First-principles data

Formula & Space group & System & Functional & Result \\
\hline
tetragonal GaZn$_{4}$Ni$_{5}$ & P4/mmm, #123 & - & r2SCAN & states at the Fermi level 0.38 per eV per atom \\
Mg3Sb2 & I41/acd & (112) surface & r2SCAN & surface energy 0.4 J/m² \\
orthorhombic Cu$_{2}$LaCaSi$_{4}$ & Amm2, #38 & - & r2SCAN & formation energy -0.5 eV per atom \\
K3Pr2ErTe6 & C2/m & - & r2SCAN+rVV10 & volume 36 Å³ per atom \\
tetragonal ZnHgSe$_{2}$ & I-42d, #122 & Ni on the Zn site & r2SCAN+rVV10 with HSE06 band edges & transition level above valence band (+1/0) 0.22 eV; transition level below conduction band (+1/0) 0.78 eV \\
orthorhombic InMgBa$_{2}$ & Cmcm, #63 & - & r2SCAN & log moment slope with log volume 1.15; hydrostatic bulk modulus 22.3 GPa \\
tetragonal RuBaGe & P4/nmm, #129 & - & r2SCAN+rVV10 & absorption of a small sphere in water (400 to 700 nm) 16 μm²/μm³; absorption of a small sphere in water (700 to 1350 nm) 6.5 μm²/μm³ \\
monoclinic Ti$_{2}$RbBr$_{9}$ & P2/c, #13 & Br self-interstitial & r2SCAN+rVV10 with HSE06 band edges & transition level above valence band (+1/0) 1.77 eV; transition level below conduction band (+1/0) 0.93 eV; transition level above valence band (0/-1) 2.00 eV; transition level below conduction band (0/-1) 0.69 eV \\